When α-scandium oxyhydroxide (temperature: 300, bands: hse06, doping: 19) is calculated with Boltzmann transport at a constant relaxation time (r2SCAN's bands fitted to HSE06's, with spin-orbit coupling), the Seebeck coefficient with 10¹⁹ electrons per cm³ at 300 K from the bands alone is -529 μV/K, the conductivity mass with 10¹⁹ electrons per cm³ at 300 K is 2.30 mₑ, the complexity factor with 10¹⁹ electrons per cm³ at 300 K is 4.4, the peak power factor with electrons at 300 K for 10 fs is 33.2 μW/(cm K²), the peak power factor with electrons at 300 K for 10 fs along the best axis is 52.6 μW/(cm K²) and the ratio of the best axis's peak power factor with electrons at 300 K to the worst axis's at that doping is 2.7.